Simulation summary

r²SCAN predicts that $\mathrm{H_{i}}$ in hexagonal Ru$_{2}$B$_{3}$ (space group P6$_{3}$/mmc) has a binding energy of an extra hydrogen atom to the host lattice of -1.30 eV, a partial atomic volume of a single added H atom of 3.5 Å³ and a net spin moment change of the simulation cell after inserting one hydrogen atom of 0.00 Bohr magnetons. r²SCAN gives $\mathrm{H_{i}}$ in cubic NiGaGe (space group F$\bar{4}$3m) a binding energy of an extra hydrogen atom to the host lattice of -0.99 eV, a partial atomic volume of a single added H atom of 4.7 Å³ and a net spin moment change of the simulation cell after inserting one hydrogen atom of 0.00 Bohr magnetons. r²SCAN gives $\mathrm{H_{i}}$ in B2 NiGa (space group Pm$\bar{3}$m) a binding energy of an extra hydrogen atom to the host lattice of -1.10 eV, a partial atomic volume of a single added H atom of 4.0 Å³ and a net spin moment change of the simulation cell after inserting one hydrogen atom of 0.00 Bohr magnetons. r²SCAN gives $\mathrm{H_{i}}$ in rhombohedral TbZrP$_{2}$ (space group R$\bar{3}$m) (remark: 4f moments left out) a binding energy of an extra hydrogen atom to the host lattice of -0.78 eV, a partial atomic volume of a single added H atom of 2.8 Å³ and a net spin moment change of the simulation cell after inserting one hydrogen atom of 0.00 Bohr magnetons. r²SCAN predicts that $\mathrm{H_{i}}$ in tetragonal NdPt$_{2}$B$_{2}$C (space group I4/mmm) (remark: 4f moments left out) has a binding energy of an extra hydrogen atom to the host lattice of -1.15 eV, a partial atomic volume of a single added H atom of 2.8 Å³ and a net spin moment change of the simulation cell after inserting one hydrogen atom of 0.00 Bohr magnetons. LDA predicts that $\mathrm{H_{i}}$ in hexagonal PaIr$_{3}$B$_{2}$ (space group P6/mmm) has a binding energy of an extra hydrogen atom to the host lattice of -0.41 eV, a partial atomic volume of a single added H atom of 2.7 Å³ and a net spin moment change of the simulation cell after inserting one hydrogen atom of 0.00 Bohr magnetons. r²SCAN predicts that $\mathrm{H_{i}}$ in hexagonal LaAcAl$_{6}$ (space group P$\bar{6}$m2) has a binding energy of an extra hydrogen atom to the host lattice of 0.14 eV, a partial atomic volume of a single added H atom of -0.9 Å³ and a net spin moment change of the simulation cell after inserting one hydrogen atom of 0.00 Bohr magnetons.